First-principles data

Ba2Mg3Si4 (space group C2/m); r²SCAN; isochoric molar heat capacity at 50 K 50.4 J/(mol K); isochoric molar heat capacity at 100 K 124.2 J/(mol K); isochoric molar heat capacity at 200 K 187.2 J/(mol K); isochoric molar heat capacity at 298 K 206.1 J/(mol K); isochoric molar heat capacity at 600 K 219.6 J/(mol K); isochoric molar heat capacity at 1000 K 222.3 J/(mol K)
BaLa2Se3 (space group P-3m1); r2SCAN+rVV10; convex hull distance ΔE_hull 17 meV atom⁻¹; cohesive energy per atom 5.43 eV per atom; total density of states (TDOS) at E_F 0.41 per eV per atom; γ_bare 5.76 mJ/(mol K²); density 5.96 g/cm³
La12Ga3N4 (space group Im-3m, No. 229); r2SCAN+rVV10; convex hull distance ΔE_hull 80 meV atom⁻¹; cohesive energy per atom 5.02 eV per atom; total density of states (TDOS) at E_F 0.55 per eV per atom; γ_bare 24.3 mJ/(mol K²); density 6.21 g/cm³
Ni3Sn2 with 1/12 of the Ni sublattice occupied by Cu and 1/8 of the Sn sublattice by Zn; r²SCAN; volumetric change from elements to compound -12.2 %; heat of formation -0.230 eV/atom; signed distance to the convex hull of competing phases (negative if stable) 0.022 eV/atom
Ni3CuO (space group Pm-3m); r²SCAN; convex hull distance ΔE_hull 313 meV atom⁻¹; cohesive energy per atom 4.29 eV per atom; total density of states (TDOS) at E_F 0.52 per eV per atom; γ_bare 6.15 mJ/(mol K²); density 8.09 g/cm³
AuSn2 with 4/8 of the Au sublattice occupied by Pt and 6/16 of the Sn sublattice by Al; r²SCAN (remark: it fails the test of stability); volumetric change from elements to compound 4.31 %; heat of formation -0.3439 eV/atom; signed distance to the convex hull of competing phases (negative if stable) 0.1931 eV/atom
Ti4SnC2Bi (space group P-6m2); r²SCAN; convex hull distance ΔE_hull 45 meV atom⁻¹; cohesive energy per atom 5.63 eV per atom; total density of states (TDOS) at E_F 0.58 per eV per atom; γ_bare 10.96 mJ/(mol K²); density 7.31 g/cm³; E_form (SOC) -0.682 eV per atom
Ga2AlP2As (space group Cm, No. 8); GGA-PBEsol; lowest zone-center optical phonon frequency (negative if imaginary) 87.72 cm-1; mean high-frequency relative permittivity 10.53; mean linear expansion coefficient α at 300 K 4.176 10⁻⁶/K; average Grüneisen parameter at 300 K 0.580; isobaric heat capacity C_p at T = 300 K 131.82 J/(mol K); absolute entropy at 298.15 K 163.08 J/(mol K)
AuTa2F12 (space group P-1, No. 2); r2SCAN+rVV10; isochoric molar heat capacity at 50 K 94 J/(mol K); isochoric molar heat capacity at 100 K 177 J/(mol K); isochoric molar heat capacity at 200 K 264 J/(mol K); isochoric molar heat capacity at 298 K 308 J/(mol K); isochoric molar heat capacity at 600 K 354 J/(mol K); isochoric molar heat capacity at 1000 K 366 J/(mol K)
LaAuIn (space group P-62m, No. 189); r²SCAN; isochoric molar heat capacity at 50 K 43.8 J/(mol K); isochoric molar heat capacity at 100 K 64.2 J/(mol K); isochoric molar heat capacity at 200 K 72.0 J/(mol K); isochoric molar heat capacity at 298 K 73.5 J/(mol K); isochoric molar heat capacity at 600 K 74.4 J/(mol K); isochoric molar heat capacity at 1000 K 74.7 J/(mol K)
CaScCu2 (space group P4/mmm, No. 123); r²SCAN; convex hull distance ΔE_hull 50 meV atom⁻¹; cohesive energy per atom 3.62 eV per atom; total density of states (TDOS) at E_F 0.78 per eV per atom; γ_bare 7.36 mJ/(mol K²); density 4.54 g/cm³
ScAsS3 (space group P21/m); r2SCAN+rVV10, harmonic; upper-to-lower edge frequency ratio of the lowest phonon band gap (r2SCAN, 1 if no gap) 1; r2SCAN zero-point vibrational energy 39.3 meV atom⁻¹; r2SCAN phonon entropy S_ph(298 K) 141.0 J/(mol K)